Calculated properties

Within r2SCAN meta-GGA, VW5Ir6 (space group Immm) is found to have an average Bader charge of V of 1.20 e, an average Bader charge of W of 0.90 e and an average Bader charge of Ir of -0.95 e.
Within PET-OMAD-S (machine-learned potential), WC-type zirconium monosulfide (space group #187) ((10-10) in-plane biaxial strain of +1%) is found to have a wavenumber of the lowest-lying optical phonon at the Brillouin zone centre (negative if imaginary) of 310.2 1/cm.
Ba2Mg2Sb3 (space group #12) was studied in r2SCAN+rVV10 shifted to the HSE06 gap, where its n(0) equals 3.14, its ε_∞ equals 9.85, its index of refraction at 589 nm equals 3.59, its Δn (long-wavelength limit) equals 0.213, its birefringence at 589 nm equals 0.340 and its threshold energy for direct absorption of 1 per micrometer equals 0.94 eV.
Within r2SCAN+rVV10, NaSnAsSe3 (space group #11) is found to have a calculated bandgap energy of 0.36 eV.
Ag_Bi in Ag3BiO3 (space group #80) (8b lattice site, (x, y, z) = (0.1, 0.78, 0.63), host decomposition phases as chemical reservoirs) was studied in r2SCAN with HSE06 band edges, where its formation energy ΔE_f with the Fermi level at the center of the bandgap equals 0.58 eV.
Within DFT (PBEsol), Lu_Au (next to 10 Au and 2 Sn) in ζ′-Au5Sn (1-in-20 replacement) (remark: doubtful) is found to have a substitution energy E_sub of -2.15 eV.
Cu3Al (space group R-3m) was studied in r2SCAN meta-GGA, where its absorption cross section per particle volume (C_abs/V) for a small sphere immersed in water, 400 to 700 nm equals 25 μm²/μm³ and its absorption cross section per particle volume (C_abs/V) for a small sphere immersed in water, 700 to 1350 nm equals 2.0 μm²/μm³.
BaNi3P3 (space group #223) was studied in r2SCAN meta-GGA, where its unscreened free-electron (Drude) plasma energy equals 4.08 eV, its lowest-energy plasmon equals 3.25 eV, its width of the transparency window above the plasmon equals 0.00 eV, its plasmonic figure of merit −ε′/ε″ at 633 nm equals 1.2, its solar absorptance α_s (opaque) equals 33 % and its visible light transmittance of a 10 nm film equals 41 %.
Ta on Hf's site in Ag2HfF6 (space group P-62m) was studied in r2SCAN with HSE06 band edges (remark: further charges may be stable), where its charge-state transition level (+1/0) referenced to the VBM equals 3.60 eV.
ZnWO4(010) covered by Au(111) was studied in r2SCAN+rVV10 with HSE06 band edges (remark: this method failed a lab check: a barrier's change between two metals on one substrate), where its Schottky barrier Φ_n equals 1.47 eV and its Schottky barrier Φ_p equals 2.87 eV.
Ca2Ag3InGa4 (space group P-4m2) was studied in r2SCAN meta-GGA, where its absorption cross section per particle volume (C_abs/V) for a small sphere immersed in water, 400 to 700 nm equals 23 μm²/μm³ and its absorption cross section per particle volume (C_abs/V) for a small sphere immersed in water, 700 to 1350 nm equals 4.6 μm²/μm³.
Nb2PtAl (space group #123) was studied in r2SCAN meta-GGA, where its reflectance dip wavelength equals 580 nm and its dip reflectivity R_dip equals 59 %.